| Formula | Symmetry | Theory | Remark | Total magnetic moment per formula unit [μB] |
|---|---|---|---|---|
| hexagonal MoReS4 | P-6m2 | r2SCAN | another spin order may be lower | 0.89 |
| tetragonal Hf3Nb5Cu3 | I4mm | r2SCAN | - | 0.00 |
| tetragonal Cu4TiS4 | I-42m | HSE06 | - | 0.00 |
| rhombohedral CrGeSe3 | R-3 | r2SCAN+rVV10 | - | 3.0 |
| rhombohedral LiOCN (lithium cyanate) | R3m | PBE | - | 0.00 |
| tetragonal Zr4FeCu3 | P4/mmm | r2SCAN | - | 2.23 |
| orthorhombic Pt2HfO6 | Pmn21 | r2SCAN | - | 0.00 |
| orthorhombic Ba3Ni2F10 | Amm2 | r2SCAN | - | 0.00 |
| rhombohedral K2OsTaO6 | R-3m | r2SCAN+rVV10 | - | 0.00 |
| Li2B2O4(OH)4 | P21/c | r2SCAN+rVV10 | - | 0.00 |
| cubic Ti3Ru | Fm-3m | r2SCAN+SOC | other calculations of this phase find no net moment | 2.86 |
| tetragonal La2Cu2V3O10 | I4/mmm | r2SCAN | another spin order may be lower | 3.01 |